1. Ba2RhBiN (barium rhodium bismuth nitride) in P4/mmm: r2SCAN+rVV10 shortest Rh–N bond length 1.87 angstrom, shortest Ba–N bond length 3.04 angstrom, shortest Ba–Bi bond length 3.57 angstrom
2. Sc-Hf-Ni compound ScHfNi2 in Cmmm: hybrid DFT (HSE06) calculated band-gap energy 0.00 eV
3. CsMgMoCl6 in P312: r2SCAN+U+rVV10 hull distance 29 meV atom⁻¹, ρ 2.78 g/cm3
4. Zr-Zn-Bi compound Zr5ZnBi3 in P6_3/mcm: DFT (r2SCAN) elastic constant C11 201 GPa, elastic constant C12 69.7 GPa, elastic constant C13 55.3 GPa, elastic constant C33 220 GPa, elastic constant C44 56.6 GPa